Q: What does r²SCAN+rVV10 give for CuGeSe3 (C2/m)?
A: The absorption cross section per unit volume of a small sphere in water from 400 to 700 nm is 14 μm²/μm³ and the absorption cross section per unit volume of a small sphere in water from 700 to 1350 nm is 5.3 μm²/μm³.

Q: What does r²SCAN give for CaAu2Sb (Fm-3m, no. 225)?
A: The absorption cross section per unit volume of a small sphere in water from 400 to 700 nm is 21 μm²/μm³ and the absorption cross section per unit volume of a small sphere in water from 700 to 1350 nm is 3.9 μm²/μm³.

Q: What does r²SCAN give for Ca2Pd2Cu4P5 (I4/mmm, no. 139)?
A: The absorption cross section per unit volume of a small sphere in water from 400 to 700 nm is 12 μm²/μm³ and the absorption cross section per unit volume of a small sphere in water from 700 to 1350 nm is 11 μm²/μm³.

Task: estimate the r²SCAN result for YInSn (P3m1).
Answer: absorption cross section per unit volume of a small sphere in water from 400 to 700 nm 10 μm²/μm³ and absorption cross section per unit volume of a small sphere in water from 700 to 1350 nm 5.1 μm²/μm³

Task: estimate the r²SCAN result for Sr2Mg6RhIr (Fm-3m).
Answer: absorption cross section per unit volume of a small sphere in water from 400 to 700 nm 17 μm²/μm³ and absorption cross section per unit volume of a small sphere in water from 700 to 1350 nm 14 μm²/μm³

Task: estimate the r²SCAN+rVV10 result for Tl2Cu2GeTe4 (Fmm2, no. 42).
Answer: absorption cross section per unit volume of a small sphere in water from 400 to 700 nm 8.8 μm²/μm³ and absorption cross section per unit volume of a small sphere in water from 700 to 1350 nm 3.1 μm²/μm³

Q: What does r²SCAN give for Nd2Ni7P4 (Pmn2_1, no. 31)?
A: The absorption cross section per unit volume of a small sphere in water from 400 to 700 nm is 18 μm²/μm³ and the absorption cross section per unit volume of a small sphere in water from 700 to 1350 nm is 6.2 μm²/μm³.

Task: estimate the r²SCAN result for Sr2Pd4Sb3As (P-4m2, no. 115).
Answer: absorption cross section per unit volume of a small sphere in water from 400 to 700 nm 33 μm²/μm³ and absorption cross section per unit volume of a small sphere in water from 700 to 1350 nm 5.5 μm²/μm³

Task: estimate the r²SCAN result for NiIrGe2 (P2_1/m, no. 11).
Answer: absorption cross section per unit volume of a small sphere in water from 400 to 700 nm 12 μm²/μm³ and absorption cross section per unit volume of a small sphere in water from 700 to 1350 nm 4.9 μm²/μm³

Q: What does r²SCAN give for Mg4Ir (I4/m, no. 87)?
A: The absorption cross section per unit volume of a small sphere in water from 400 to 700 nm is 16 μm²/μm³ and the absorption cross section per unit volume of a small sphere in water from 700 to 1350 nm is 5.8 μm²/μm³.

Task: estimate the r²SCAN result for Ba3Zn2Sn3 (Cmcm).
Answer: absorption cross section per unit volume of a small sphere in water from 400 to 700 nm 17 μm²/μm³ and absorption cross section per unit volume of a small sphere in water from 700 to 1350 nm 5.5 μm²/μm³

Q: What does r²SCAN give for NdPtGa (Pnma, no. 62)?
A: The absorption cross section per unit volume of a small sphere in water from 400 to 700 nm is 21 μm²/μm³ and the absorption cross section per unit volume of a small sphere in water from 700 to 1350 nm is 5.3 μm²/μm³.